Fe2AlB2 [No. 65] was studied in DFT-PBE, where its magnetic moment equals 2.63 μB/formula unit.
Within DFT (LDA), CeB6 [No. 221] (remark: other calculations of this phase find no net moment) is found to have a magnetic moment of 0.66 μB/formula unit.
Within rMS-RPBEl, V2Fe [No. 139] (remark: doubtful) is found to have a magnetic moment of 0.22 μB/formula unit.
LiZn2Be2AlS6 [No. 33] was studied in DFT-r2SCAN, where its magnetic moment equals 0.00 μB/formula unit.
FePd6Sb [P4/mmm] was studied in DFT-PBEsol (remark: other calculations of this phase find no net moment), where its magnetic moment equals 4.63 μB/formula unit.
CoCO3 [R-3c] was studied in r2SCANh (remark: in its own antiferromagnetic order), where its magnetic moment equals 0.00 μB/formula unit.
Within DFT-r2SCAN, Lu2Te4O11 [C2/c] is found to have a magnetic moment of 0.00 μB/formula unit.
K3FeO4 [Pnma] was studied in DFT-r2SCAN (remark: the magnetic order is undecided), where its magnetic moment equals 3.00 μB/formula unit.
CaAg3In2 [No. 191] was studied in DFT-r2SCAN, where its magnetic moment equals 0.00 μB/formula unit.
Within r2SCANh, Tl2Ba2CaCu2O8 [No. 139] (remark: in its own antiferromagnetic order) is found to have a magnetic moment of 0.00 μB/formula unit.
Within DFT-HSE06, Sb2O(SO4)2 [No. 92] is found to have a magnetic moment of 0.00 μB/formula unit.
MnCu2SnTe3Se [No. 8] was studied in DFT-r2SCAN (remark: another spin order may be lower), where its magnetic moment equals 4.98 μB/formula unit.
Within r2SCAN+rVV10, NaNpSe2 [R-3m] is found to have a magnetic moment of 4.0 μB/formula unit.
Within r2SCAN+rVV10, BaLaF5 [No. 15] is found to have a magnetic moment of 0.00 μB/formula unit.
KTlTe2 [I4/mcm] was studied in HSEsol, where its magnetic moment equals 0.00 μB/formula unit.
TlGe52Bi [No. 160] was studied in r2SCANh, where its magnetic moment equals 0.00 μB/formula unit.
hatchite (TlAgPbAs2S5) was studied in r2SCAN+rVV10, where its magnetic moment equals 0.00 μB/formula unit.
Within DFT-r2SCAN, NiIrPt [No. 129] is found to have a magnetic moment of 0.00 μB/formula unit.
Y7In3N2 [I4/mmm] was studied in r2SCAN+rVV10, where its magnetic moment equals 0.00 μB/formula unit.
Co4AsO7 [No. 216] was studied in r2SCAN+U, where its magnetic moment equals 0.00 μB/formula unit.
Within r2SCAN+rVV10, CoTi2O5 [No. 63] is found to have a magnetic moment of 0.00 μB/formula unit.
TlCrVCl6 [No. 163] was studied in r2SCAN+U+rVV10, where its magnetic moment equals 6.00 μB/formula unit.
Within DFT-r2SCAN, SmHf2Rh3 [No. 123] (remark: 4f moments left out) is found to have a magnetic moment of 0.00 μB/formula unit.
Sr2OsH6 [No. 225] was studied in DFT-r2SCAN, where its magnetic moment equals 0.00 μB/formula unit.
CsNbSe3 [No. 36] was studied in r2SCAN+rVV10, where its magnetic moment equals 0.00 μB/formula unit.
Within DFT-r2SCAN, κ-Hf9Os4B is found to have a magnetic moment of 0.00 μB/formula unit.
Fe2MnSi [P4/mmm] was studied in DFT-r2SCAN, where its magnetic moment equals 7.22 μB/formula unit.
Within LDA (VWN), GdTeSe2O [No. 129] (remark: another spin order may be lower) is found to have a magnetic moment of 7.00 μB/formula unit.
VSeTe [P-3m1] was studied in rev-vdW-DF2 (remark: another spin order may be lower), where its magnetic moment equals 0.87 μB/formula unit.
Within r2SCAN+rVV10, CdBeTe2 [No. 122] is found to have a magnetic moment of 0.00 μB/formula unit.
Within DFT-r2SCAN, YSc2Bi2Te [No. 194] is found to have a magnetic moment of 0.00 μB/formula unit.
Within LDA+U, Rb3CrF6 [No. 139] (remark: another spin order may be lower) is found to have a magnetic moment of 3.0 μB/formula unit.